Calculated properties

When ClGe in R-3m is calculated with r2SCAN+D4, the net magnetic moment is 0.0 μB per atom.

When the rubidium aluminum oxide RbAlO$_{2}$ in I-42d is calculated with PBEsol, the lowest optical phonon at the zone centre (negative if imaginary) is 69.34 cm⁻¹, the mean electronic relative permittivity is 2.904, the long-wavelength refractive index (mean over directions) is 1.704 and the birefringence (extraordinary less ordinary index) is -0.010.

We ran r2SCAN on the copper indium selenide Cu$_{2}$InSe$_{3}$ in Cc and found that its plasma frequency is 2.65 eV, its rms Fermi velocity is 3.60 ×10⁵ m/s, its resistivity times mean free path is 27.1 ×10⁻¹⁶ Ω m², its lowest plasma frequency is 2.32 eV, its highest plasma frequency is 3.06 eV and its resistivity times mean free path along best axis is 20.4 ×10⁻¹⁶ Ω m².

When YWFe6Co5 in Imm2 is calculated with r2SCAN, the sizes of spin moments (with spin-orbit coupling, Y) is 0.23 μB, the sizes of spin moments (with spin-orbit coupling, W) is 0.30 μB and the net spin moment (with spin-orbit coupling) is 23.37 μB per formula unit.

When B4 MgSe (-3% equibiaxial strain in (10-10)) is calculated with PBEsol+D3(BJ)+SOC, the lowest optical phonon at the zone centre (negative if imaginary) is 47.55 cm⁻¹.

When the strontium calcium fluoride Sr$_{4}$CaF$_{10}$ in I4/m (temp. 300 K) is calculated with r2SCAN, the lattice thermal conductivity (a) is 4.8 W/(m K), the lattice thermal conductivity (b) is 4.8 W/(m K) and the lattice thermal conductivity (c) is 5.2 W/(m K).

We ran r2SCAN on the (331) surface of Zr6Hg2O in Fm-3m and found that its surface energy is 1.7 J/m².

When a native La interstitial in barium lanthanum oxide BaLa$_{2}$O$_{4}$ in Fd-3m (under the most favorable growth conditions for the defect) is calculated with r2SCAN with HSE06 band edges (remark: further charges may be stable), the formation energy with Fermi level at valence band top (charge +3) is -7.88 eV and the formation energy with Fermi level at valence band top (charge +2) is -3.84 eV.

We ran vdW-DF2 on the gold cadmium iodide AuCdI$_{3}$ in C2/m (remark: doubtful) and found that its hole mass (harmonic mean over directions) is 1.281 m_e.

When double perovskite NbO$_{6}$Sr$_{2}$Y (temp. 300 K) is calculated with r2SCAN, the cubic forces at classical thermal displacements percent of harmonic is 15, the four phonon percent of heat carrying phonons scattering is 12 and the tunnelling percent of conductivity is 18.

When hole-type charge carriers in chalcopyrite As$_{2}$SiZn in I-42d is calculated with HSE06 + SOC, the highest power factor over relaxation time (300 K) is 8.8 ×10¹⁰ W/(m K² s), the highest power factor over relaxation time (600 K) is 32 ×10¹⁰ W/(m K² s) and the highest power factor over relaxation time (900 K) is 62 ×10¹⁰ W/(m K² s).

When MnPtRhO6 in P-31c is calculated with r2SCAN, the field gradient Vzz (Mn) is 0.24 ×10²¹ V/m², the field gradient's asymmetry (Mn) is 0.00, the quadrupole coupling size (Mn) is 1.94 MHz, the highest NQR line (Mn) is 0.582 MHz, the field gradient Vzz (Rh) is 6.14 ×10²¹ V/m² and the field gradient's asymmetry (Rh) is 0.00.

When intermetallic Sc$_{3}$AuIn$_{2}$ in P4/mmm is calculated with r2SCAN, the volume is 21 Å³ per atom.

We ran SevenNet-l3i5 (machine-learned potential) on the nickel gallium arsenide Ni$_{5}$GaAs in P4/mmm and found that its lowest optical phonon at the zone centre (negative if imaginary) is 113.2 cm⁻¹.

When the barium calcium zinc phosphide BaCaZnP$_{2}$ in Cmc2$_{1}$ is calculated with HSE06 + SOC, the undoped conductivity over relaxation time (600 K) is 5.2e-05 ×10¹⁸ per Ω m s and the undoped conductivity over relaxation time (900 K) is 0.0045 ×10¹⁸ per Ω m s.

When the potassium vanadium oxide KV$_{4}$O$_{10}$ in Cmcm is calculated with r2SCAN+U, the magnetisation is 0.059 T and the spin polarisation at Fermi level is 100 %.

When the niobium tungsten oxide Nb$_{2}$WO$_{8}$ in Pmn2$_{1}$ is calculated with r2SCAN, the electron self-trapping energy is 0.18 eV and the depth of the self-trapped electron's level is 0.78 eV.

We ran r2SCAN on the barium zinc gallium phosphide BaZn$_{2}$GaP in I4mm and found that its nearest neighbours (Ga–P) is 2.46 Å, its nearest neighbours (Zn–Ga) is 2.54 Å and its nearest neighbours (Ba–P) is 3.38 Å.

We ran r2SCAN with HSE06 band edges on Li replacing Mg in magnesium molybdenum oxide Mg$_{2}$Mo$_{3}$O$_{8}$ in P6$_{3}$mc (2b site (1/3, 2/3, 0), under the growth conditions most favorable for the defect) and found that its formation energy with Fermi level in mid gap is 0.57 eV.

When a Be antisite on the Sn site in silver beryllium tin selenide Ag$_{2}$BeSnSe$_{4}$ in I-4 (under the most favorable growth conditions for the defect) is calculated with r2SCAN+rVV10 with HSE06 band edges (remark: further charges may be stable), the formation energy with Fermi level at valence band top (charge -2) is 2.66 eV.

We ran r2SCAN on B$_{3}$Na$_{3}$O$_{9}$Sc$_{2}$ in R-3c and found that its electron density of states mass is 0.62 m_e, its effective density of conduction states at 300 K is 1.2e+19 per cm³, its distance to the next conduction band is 0.80 eV, its hole mass is 2.3 m_e, its hole density of states mass is 2.3 m_e and its effective density of valence states at 300 K is 8.8e+19 per cm³.

We ran r2SCAN on the intermetallic Mg$_{4}$RhPd(001) surface in P4/mmm (terminated by Mg over Pd) and found that its work function is 3.0 eV.

We ran r2SCAN on TiTa2Al in P4/mmm and found that its states at the Fermi level is 1.01 per eV per atom.

When NpCuTe2 in P21/c is calculated with PET-OMat-S (machine-learned potential) (remark: doubtful: it relaxed to a cell whose proportions differ from the given one's by over 8%), the volume is 26 Å³ per atom.

We ran r2SCAN and HSE06 on CrGeON in Pmc21 and found that its elastic constant (C44) is 92.7 GPa, its elastic constant (C55) is 17.4 GPa and its elastic constant (C66) is 41.0 GPa.

When intermetallic Sc$_{2}$Ni$_{2}$Ga in C2/c is calculated with r2SCAN, the plasma frequency is 3.18 eV, the rms Fermi velocity is 3.07 ×10⁵ m/s, the resistivity times mean free path is 15.9 ×10⁻¹⁶ Ω m², the lowest plasma frequency is 2.41 eV, the highest plasma frequency is 3.88 eV and the resistivity times mean free path along best axis is 10.9 ×10⁻¹⁶ Ω m².

We ran HSE06 on the cobalt tantalum selenide Co$_{3}$Ta$_{4}$Se$_{12}$ in P-1 and found that its computed band gap is 0.4 eV.

We ran r2SCAN+rVV10 shifted to the HSE06 gap on C$_{18}$H$_{15}$N$_{5}$O in P-1 and found that its refractive index at 589 nm (at 19° from a) is 1.58, its refractive index at 589 nm (nearly perpendicular to the ab plane) is 2.11 and its refractive index at 589 nm (at 30° from b) is 2.24.

When TaV2N in C2/m is calculated with r2SCAN, the resistivity times mean free path along worst axis is 16.6 ×10⁻¹⁶ Ω m².

When BaPdSi in P213 is calculated with r2SCAN (remark: without LO-TO splitting), the highest zone-center phonon frequency is 317 cm⁻¹.

We ran r2SCAN+U on BaMo2F8 in Immm and found that its electrons per atom (filled shells, Ba 5p) is 6.0, its band centre from the valence band top (filled shells, Ba 5p) is -11.08 eV, its electrons per atom (filled shells, Mo 4d) is 3.8, its band centre from the valence band top (filled shells, Mo 4d) is -2.41 eV, its electrons per atom (filled shells, F 2p) is 5.6 and its band centre from the valence band top (filled shells, F 2p) is -4.23 eV.

We ran r2SCAN on Ca2ZrTiGe2O10 in P-1 and found that its static dielectric constant is 21.